Pt₂Mg₂Li (Immm) was studied in PBEsol, where its unit cell volume (Z = 2) equals 165.0 Å³ and its volume per atom equals 16.50 Å³.

Within r2SCAN, ZnGdAsO (P4/nmm) is found to have a unit-cell volume (8 atoms) of 140.4 Å³.

Mg₃V₂O₈ (magnesium orthovanadate) (Cmce) was studied in r2SCAN+rVV10, where its cell volume V (Z = 4) equals 566.4 Å³.

Within HSE06, Al₃PtCu₂ (P4/mmm) is found to have a volume of the conventional unit cell (6 atoms) of 82.56 Å³ and a volume per atom of 13.76 Å³.